DFT results

Compound & Symmetry & System & Method & Result \\
\hline
Y₂RhSi & Amm2 & - & r2SCAN & states at the Fermi level per eV per atom of its element (Y 4d) 0.58; states at the Fermi level per eV per atom of its element (Rh 4d) 0.40; states at the Fermi level per eV per atom of its element (Si 3p) 0.47 \\
double perovskite NaLaMgWO₆ & C2/m & - & r2SCAN & field gradient Vzz (W) 8.97 ×10²¹ V/m²; field gradient's asymmetry (W) 0.13 \\
ZrNiSi₃ & Cmmm & at a pressure of 3 GPa & PBEsol & density of states within about 0.2 eV of the Fermi level 0.210 states/eV per atom \\
BaEu₂CoO₅ & Immm & - & r2SCAN+U & elastic constant (C44) 30.2 GPa; elastic constant (C55) 82.0 GPa; elastic constant (C66) 41.0 GPa \\
SrZn(AsO₄)(OH) & P2₁2₁2₁ & - & r2SCAN & hydrostatic bulk modulus 74.3 GPa \\
VBr₂Cl & Cmcm & - & r2SCAN+U+rVV10 & electron density of states mass 5.8 m_e; effective density of conduction states at 300 K 3.5e+20 per cm³; distance to the next conduction band of its spin 0.00 eV; hole mass 5.3 m_e; hole density of states mass 8.1 m_e; effective density of valence states at 300 K 5.8e+20 per cm³ \\
Ba₂SrBi₂ & Cmc2₁ & - & r2SCAN+rVV10 & rms displacement at 298 K (Bi, a) 0.120 Å; rms displacement at 298 K (Bi, b) 0.137 Å; rms displacement at 298 K (Bi, c) 0.180 Å \\
Bi2Se2S & R-3m & carriers: holes, per-atom: 0.1 & r2SCAN & superconducting temperature with 0.1 holes per atom in r2SCAN 1.9 K; superconducting temperature by anisotropic theory with 0.1 holes per atom in r2SCAN 2.1 K; electron-phonon coupling λ with 0.1 holes per atom in r2SCAN 0.56; logarithmic mean energy of the phonons that couple with 0.1 holes per atom in r2SCAN 10.5 meV \\
chrysoberyl-type beryllium chromite & - & - & r2SCAN+U & bulk over shear modulus 1.74; longitudinal sound speed 9.20 km/s; transverse sound speed 5.25 km/s; mean sound speed 5.83 km/s; Debye temperature 832 K; minimum lattice thermal conductivity 2.5 W/(m K) \\
K₂PbCl₄ (potassium tetrachloroplumbate(II)) & Pbam & - & r2SCAN+rVV10 & energy above hull 14 meV/atom; cohesive energy 3.39 eV/atom; density 3.32 g/cm³; formation energy with spin-orbit coupling -1.890 eV/atom \\
SrTiO₃(100) covered by RuSe₂(100) & - & - & r2SCAN+rVV10 with HSE06 band edges & valence offset (film less substrate) 1.54 eV; conduction offset (film less substrate) -0.567 eV \\
Pd₂P & Fm3̄m & - & r2SCAN & absorption of a small sphere in water (400 to 700 nm) 32 μm²/μm³; absorption of a small sphere in water (700 to 1350 nm) 4.8 μm²/μm³ \\